crystal; symmetry; system; functional; remark; result
BaTe; P63/mmc, No. 194; Li_i, in the growth that favours it most; r²SCAN+rVV10 with HSE06 band edges; -; formation energy with Fermi level at valence band top (charge +1) -0.81 eV
MgIrGe; P4/nmm, No. 129; -; r2SCAN; -; "interband ε2 (0.5 eV) 23; interband ε2 (0.75 eV) 7.8; interband ε2 (1 eV) 5.9; interband ε2 (1.25 eV) 6.7; interband ε2 (1.5 eV) 12; interband ε2 (2 eV) 18"
AgZnF3; R-3, No. 148; -; r2SCAN; -; "electron density of states mass 0.47 m_e; effective density of conduction states at 300 K 8.1e+18 per cm³; hole mass 5.3 m_e; hole density of states mass 13 m_e; effective density of valence states at 300 K 1.2e+21 per cm³; distance to the next valence band 0.00 eV"
Ti2Pt8Ge; Immm, No. 71; -; r2SCAN; -; "electrons per atom (filled shells, Ge 4p) 2.9; band centre from the Fermi level (filled shells, Ge 4p) -5.17 eV"
NdBiO2Te; P21/m; -; MACE-MPA-0 (machine-learned potential); -; "shear modulus (Hill average) 17.56 GPa; Young's modulus (Hill average) 48.32 GPa; Poisson's ratio (Hill average) 0.376; longitudinal speed of sound in a polycrystal 3.426 km/s; transverse speed of sound in a polycrystal 1.530 km/s; elastic Debye temperature 181.5 K"
TaTiB4; Pmmm, No. 47; 1 + 1 superlattice; PET-MAD-S 1.6 (machine-learned potential); -; volume 8.8 Å³ per atom
CsTlIn2Cl4; P2/m; -; PBEsol; -; energy of formation -1.11 eV per atom
MgTaF7; Imma, No. 74; -; HSE06; -; computed least direct gap 7.23 eV
In4AlP3Sb2; I-4m2, No. 119; -; PBEsol; -; "shear modulus (Hill average) 28.43 GPa; Young's modulus (Hill average) 73.34 GPa; elastic constant C11 103.2 GPa; elastic constant C12 26.32 GPa; elastic constant C13 45.38 GPa"
Li2SrAg2Sb2; R-3m, No. 166; -; r2SCAN; -; resistivity times mean free path along worst axis 181 ×10⁻¹⁶ Ω m²
TiVWIr; F-43m, No. 216; -; r2SCAN; -; "states at Fermi level with spin-orbit coupling 0.10 per eV per atom; cohesive energy with spin-orbit coupling 6.29 eV/atom"
In2GeS; I-42d, No. 122; -; r2SCAN; -; "density 4.99 g/cm³; energy above competing phases 16 meV/atom; cohesive energy 3.25 eV/atom"
Sr2Lu2O5; Cmc21, No. 36; -; r2SCAN; -; "density 7.46 g/cm³; energy above competing phases 55 meV/atom; cohesive energy 6.37 eV/atom"
Cs8O3I2; C2/m; -; r²SCAN+rVV10; -; "mean Bader charge (Cs) 0.75 e; mean Bader charge (O) -1.45 e; mean Bader charge (I) -0.83 e"
Lu5Y3O12; I212121, No. 24; -; r2SCAN; -; "energy above hull 2 meV/atom; cohesive energy 7.27 eV/atom; density 7.76 g/cm³"
Ra2Cu2US5; C2/m, No. 12; -; HSE06; -; computed least direct gap 1.95 eV
Si5C2N4; P63cm, No. 185; -; HSE06; -; computed band gap 4.75 eV
Hf6ZnAl; P4/mmm, No. 123; -; r2SCAN; -; "interband ε2 (3 eV) 14; interband ε2 (5 eV) 8.1"
Sr2NiCu3Si2; P3m1; -; r2SCAN; metallic, and in good metals electrons carry most of the heat; "bulk over shear modulus 2.00; longitudinal sound speed 4.88 km/s; transverse sound speed 2.67 km/s; mean sound speed 2.98 km/s; Debye temperature 331 K; minimum lattice thermal conductivity 0.79 W/(m K)"
Cs2NaFeH6; P-3m1, No. 164; (11-20)-oriented surface, 12.3 Å film; PBEsol; -; "distance between the film's outermost nuclei 11.01 Å; shortest distance between two atoms 1.574 Å"
Ba3CoMn2O9; C2/m, No. 12; -; r²SCAN+U; -; "elastic constant (C44) 48.1 GPa; elastic constant (C55) 49.8 GPa; elastic constant (C66) 72.3 GPa; elastic constant (C15) -2.9 GPa; elastic constant (C25) 2.1 GPa; elastic constant (C35) 2.7 GPa"
Mg2La3Al7; R-3m, No. 166; V_Mg^0, 48-atom cell, from the pure elements; r2SCAN; -; defect formation energy 0.71 eV
Th3P4; I-43d, No. 220; -; HSE06 with spin–orbit coupling; -; "undoped Seebeck coefficient (300 K) -226 μV/K; undoped Seebeck coefficient (600 K) -146 μV/K; undoped Seebeck coefficient (900 K) -104 μV/K"
CrHfTaO6; P42nm; -; r²SCAN+U; -; "mean Bader charge (Cr) 1.93 e; mean Bader charge (Hf) 2.75 e; mean Bader charge (Ta) 3.06 e; mean Bader charge (O) -1.29 e"
Na6VH8; Fm-3m; -; r2SCAN; -; "mean field temperature 8.8 K; Curie Weiss temperature -26 K; magnon bandwidth 3.0 meV; fastest magnon speed 2.1 km/s; slowest magnon speed 0.09 km/s"
CaV(CO3)2; R-3, No. 148; -; r²SCAN with spin–orbit coupling; -; spin magnetisation 0.32 T
Ba2SrMgS4; Cmmm, No. 65; -; PET-OMat-S (machine-learned potential); -; "shear modulus (Hill average) 21.97 GPa; Young's modulus (Hill average) 55.15 GPa; Poisson's ratio (Hill average) 0.255; longitudinal speed of sound in a polycrystal 4.276 km/s; transverse speed of sound in a polycrystal 2.451 km/s; elastic Debye temperature 263.2 K"
InAl3N2As2; P3m1; at 10 GPa; r2SCAN; -; "lattice constant a 3.552 Å; lattice constant c 11.82 Å; density 4.803 g/cm³; mean distance to the nearest neighbour 2.113 Å; shortest distance from As to its first shell of neighbours 2.291 Å; longest distance from As to its first shell of neighbours 2.368 Å"
K2GeAs2; Ibam, No. 72; gap: own, wavelength: 1310, height: 262; r²SCAN, with independent particles; -; highest principal refractive index at 1310 nm 3.06
MgZn2Te3; Imm2, No. 44; -; r2SCAN; -; "density 4.92 g/cm³; energy above competing phases 14 meV/atom; cohesive energy 2.63 eV/atom"
In2AlN3; P3m1, No. 156; -; PBEsol; -; mean electron mass 0.07 electron masses
ScMg; Pmmn, No. 59; -; r2SCAN; -; net moment 0.12 μB per atom